Simulation summary

r2SCAN + SOC run on chalcopyrite In0.5Al0.5As (I-42d), holes finished: absolute Seebeck coefficient S(T = 300 K) at doping level N = 1e+18 cm⁻³ = 472 uV/K, absolute Seebeck coefficient S(T = 300 K) at doping level N = 1e+19 cm⁻³ = 280 uV/K, absolute Seebeck coefficient S(T = 300 K) at doping level N = 1e+20 cm⁻³ = 121 uV/K, absolute Seebeck coefficient S(T = 300 K) at doping level N = 1e+21 cm⁻³ = 48 uV/K
HSE06 + SOC run on K(HF)(H2PO4) (P2_1/c), holes (remark: The holes are so heavy that they may hop rather than move in bands, which the calculation assumes) finished: absolute Seebeck coefficient S(T = 300 K) at doping level N = 1e+18 cm⁻³ = 838 uV/K, absolute Seebeck coefficient S(T = 300 K) at doping level N = 1e+19 cm⁻³ = 640 uV/K, absolute Seebeck coefficient S(T = 300 K) at doping level N = 1e+20 cm⁻³ = 441 uV/K, absolute Seebeck coefficient S(T = 300 K) at doping level N = 1e+21 cm⁻³ = 240 uV/K
r2SCAN + SOC run on BaMg2Sn2 (P4/nmm), n-type carriers (remark: The undoped crystal's own electrons and holes change the coefficient by 10 μV/K or more up to 10²⁰ per cm³ at 300 K, up to 10²⁰ at 600 K and up to 10²¹ at 900 K, and the second set's often at heavier doping and lower temperature too. Those values, of which some even have their sign reversed, hang on the overlap, and on giving electrons and holes the same relaxation time. r2SCAN can close a real gap. HSE06 gives these bands no gap) finished: absolute Seebeck coefficient S(T = 300 K) at doping level N = 1e+18 cm⁻³ = 3 uV/K, absolute Seebeck coefficient S(T = 300 K) at doping level N = 1e+19 cm⁻³ = 3 uV/K, absolute Seebeck coefficient S(T = 300 K) at doping level N = 1e+20 cm⁻³ = 3 uV/K, absolute Seebeck coefficient S(T = 300 K) at doping level N = 1e+21 cm⁻³ = 0 uV/K
r2SCAN + SOC run on 1T-ZrS2, n-type carriers (remark: The undoped crystal's own electrons and holes change the coefficient by 10 μV/K or more up to 10¹⁸ per cm³ at 900 K, and the second set's often at heavier doping and lower temperature too. Those values hang on the gap, and on giving electrons and holes the same relaxation time. r2SCAN usually makes a gap too narrow. HSE06 gives these bands a gap of 1.66 eV) finished: absolute Seebeck coefficient S(T = 300 K) at doping level N = 1e+18 cm⁻³ = -596 uV/K, absolute Seebeck coefficient S(T = 300 K) at doping level N = 1e+19 cm⁻³ = -398 uV/K, absolute Seebeck coefficient S(T = 300 K) at doping level N = 1e+20 cm⁻³ = -211 uV/K, absolute Seebeck coefficient S(T = 300 K) at doping level N = 1e+21 cm⁻³ = -82 uV/K
HSE06 + SOC run on Zr2TiSe6 (C2/m), holes finished: absolute Seebeck coefficient S(T = 300 K) at doping level N = 1e+18 cm⁻³ = 393 uV/K, absolute Seebeck coefficient S(T = 300 K) at doping level N = 1e+19 cm⁻³ = 214 uV/K, absolute Seebeck coefficient S(T = 300 K) at doping level N = 1e+20 cm⁻³ = 95 uV/K, absolute Seebeck coefficient S(T = 300 K) at doping level N = 1e+21 cm⁻³ = 27 uV/K
r2SCAN + SOC run on Ba2BiInS5 (Cmc2_1), holes finished: absolute Seebeck coefficient S(T = 300 K) at doping level N = 1e+18 cm⁻³ = 564 uV/K, absolute Seebeck coefficient S(T = 300 K) at doping level N = 1e+19 cm⁻³ = 367 uV/K, absolute Seebeck coefficient S(T = 300 K) at doping level N = 1e+20 cm⁻³ = 186 uV/K, absolute Seebeck coefficient S(T = 300 K) at doping level N = 1e+21 cm⁻³ = 45 uV/K
HSE06 + SOC run on Cd(C4H3N2Cl)2(SCN)2 (P-1), n-type carriers finished: absolute Seebeck coefficient S(T = 300 K) at doping level N = 1e+18 cm⁻³ = -634 uV/K, absolute Seebeck coefficient S(T = 300 K) at doping level N = 1e+19 cm⁻³ = -436 uV/K, absolute Seebeck coefficient S(T = 300 K) at doping level N = 1e+20 cm⁻³ = -240 uV/K, absolute Seebeck coefficient S(T = 300 K) at doping level N = 1e+21 cm⁻³ = -68 uV/K
HSE06 + SOC run on CdAlAsSe (R3m), holes finished: absolute Seebeck coefficient S(T = 300 K) at doping level N = 1e+18 cm⁻³ = 402 uV/K, absolute Seebeck coefficient S(T = 300 K) at doping level N = 1e+19 cm⁻³ = 222 uV/K, absolute Seebeck coefficient S(T = 300 K) at doping level N = 1e+20 cm⁻³ = 112 uV/K, absolute Seebeck coefficient S(T = 300 K) at doping level N = 1e+21 cm⁻³ = 43 uV/K
HSE06 + SOC run on MgZn2O3 (Cc), holes finished: absolute Seebeck coefficient S(T = 300 K) at doping level N = 1e+18 cm⁻³ = 687 uV/K, absolute Seebeck coefficient S(T = 300 K) at doping level N = 1e+19 cm⁻³ = 490 uV/K, absolute Seebeck coefficient S(T = 300 K) at doping level N = 1e+20 cm⁻³ = 299 uV/K, absolute Seebeck coefficient S(T = 300 K) at doping level N = 1e+21 cm⁻³ = 137 uV/K
HSE06 + SOC run on defect chalcopyrite HgGa2S4 (I-4), holes finished: absolute Seebeck coefficient S(T = 300 K) at doping level N = 1e+18 cm⁻³ = 642 uV/K, absolute Seebeck coefficient S(T = 300 K) at doping level N = 1e+19 cm⁻³ = 445 uV/K, absolute Seebeck coefficient S(T = 300 K) at doping level N = 1e+20 cm⁻³ = 261 uV/K, absolute Seebeck coefficient S(T = 300 K) at doping level N = 1e+21 cm⁻³ = 111 uV/K
r2SCAN + SOC run on Bi2Se2S (R3m), holes (remark: The undoped crystal's own electrons and holes change the coefficient by 10 μV/K or more up to 10¹⁸ per cm³ at 300 K, up to 10¹⁹ at 600 K and up to 10²⁰ at 900 K, and the second set's often at heavier doping and lower temperature too. Those values, of which some even have their sign reversed, hang on the gap, and on giving electrons and holes the same relaxation time. r2SCAN usually makes a gap too narrow. HSE06 gives these bands a gap of 0.38 eV) finished: absolute Seebeck coefficient S(T = 300 K) at doping level N = 1e+18 cm⁻³ = 426 uV/K, absolute Seebeck coefficient S(T = 300 K) at doping level N = 1e+19 cm⁻³ = 266 uV/K, absolute Seebeck coefficient S(T = 300 K) at doping level N = 1e+20 cm⁻³ = 170 uV/K, absolute Seebeck coefficient S(T = 300 K) at doping level N = 1e+21 cm⁻³ = 61 uV/K
r2SCAN + SOC run on Nb2NiRuSn2 (I-42d), holes (remark: The undoped crystal's own electrons and holes change the coefficient by 10 μV/K or more up to 10¹⁹ per cm³ at 600 K and up to 10²⁰ at 900 K, and the second set's often at heavier doping and lower temperature too. Those values, of which some even have their sign reversed, hang on the gap, and on giving electrons and holes the same relaxation time. HSE06 gives these bands a gap of 0.58 eV) finished: absolute Seebeck coefficient S(T = 300 K) at doping level N = 1e+18 cm⁻³ = 406 uV/K, absolute Seebeck coefficient S(T = 300 K) at doping level N = 1e+19 cm⁻³ = 217 uV/K, absolute Seebeck coefficient S(T = 300 K) at doping level N = 1e+20 cm⁻³ = 80 uV/K, absolute Seebeck coefficient S(T = 300 K) at doping level N = 1e+21 cm⁻³ = 100 uV/K
HSE06 + SOC run on BiNbO4 (I4_1/a), n-type carriers finished: absolute Seebeck coefficient S(T = 300 K) at doping level N = 1e+18 cm⁻³ = -766 uV/K, absolute Seebeck coefficient S(T = 300 K) at doping level N = 1e+19 cm⁻³ = -567 uV/K, absolute Seebeck coefficient S(T = 300 K) at doping level N = 1e+20 cm⁻³ = -369 uV/K, absolute Seebeck coefficient S(T = 300 K) at doping level N = 1e+21 cm⁻³ = -169 uV/K
r2SCAN + SOC run on LBO (LiB3O5) (Pna2_1), holes (remark: The holes are so heavy that they may hop rather than move in bands, which the calculation assumes) finished: absolute Seebeck coefficient S(T = 300 K) at doping level N = 1e+18 cm⁻³ = 701 uV/K, absolute Seebeck coefficient S(T = 300 K) at doping level N = 1e+19 cm⁻³ = 503 uV/K, absolute Seebeck coefficient S(T = 300 K) at doping level N = 1e+20 cm⁻³ = 306 uV/K, absolute Seebeck coefficient S(T = 300 K) at doping level N = 1e+21 cm⁻³ = 122 uV/K
r2SCAN + SOC run on TaMoN (P4/nmm), n-type carriers (remark: The undoped crystal's own electrons and holes change the coefficient by 10 μV/K or more up to 10²¹ per cm³ at 300 K, up to 10²¹ at 600 K and up to 10²¹ at 900 K, and the second set's often at heavier doping and lower temperature too. Those values, of which some even have their sign reversed, hang on the overlap, and on giving electrons and holes the same relaxation time. r2SCAN can close a real gap. HSE06 gives these bands no gap) finished: absolute Seebeck coefficient S(T = 300 K) at doping level N = 1e+18 cm⁻³ = 1 uV/K, absolute Seebeck coefficient S(T = 300 K) at doping level N = 1e+19 cm⁻³ = 1 uV/K, absolute Seebeck coefficient S(T = 300 K) at doping level N = 1e+20 cm⁻³ = 2 uV/K, absolute Seebeck coefficient S(T = 300 K) at doping level N = 1e+21 cm⁻³ = 4 uV/K
r2SCAN + SOC run on Bi2GeSe4 (R3m), n-type carriers (remark: The undoped crystal's own electrons and holes change the coefficient by 10 μV/K or more up to 10¹⁹ per cm³ at 300 K, up to 10²⁰ at 600 K and up to 10²⁰ at 900 K, and the second set's often at heavier doping and lower temperature too. Those values, of which some even have their sign reversed, hang on the overlap, and on giving electrons and holes the same relaxation time. r2SCAN can close a real gap. HSE06 gives these bands a gap of 0.03 eV) finished: absolute Seebeck coefficient S(T = 300 K) at doping level N = 1e+18 cm⁻³ = 36 uV/K, absolute Seebeck coefficient S(T = 300 K) at doping level N = 1e+19 cm⁻³ = -6 uV/K, absolute Seebeck coefficient S(T = 300 K) at doping level N = 1e+20 cm⁻³ = -75 uV/K, absolute Seebeck coefficient S(T = 300 K) at doping level N = 1e+21 cm⁻³ = -45 uV/K